DFT results

Formula	Symmetry	Theory	Result
Ba3Pd4Sn4	Immm	DFT-r2SCAN	plasma frequency 3.45 eV; Fermi-surface rms average of v_F 4.60 ×10⁵ m/s; ρ·λ 20.3 ×10⁻¹⁶ Ω m²; ħω_p,min 2.49 eV; largest intraband plasma frequency 4.05 eV; figure of merit ρλ along the optimal transport axis 16.0 ×10⁻¹⁶ Ω m²
Y3Pd5	P-62m	DFT-r2SCAN	unscreened Drude plasma frequency ħω_p 3.14 eV; minimum unscreened plasma energy over polarizations 2.90 eV; ħω of the lowest plasmon 10.76 eV; solar absorptivity of the opaque material 44 %; visible light transmission (VLT) through a 10 nm film 29 %; spectral width of the hyperbolic regime 0.00 eV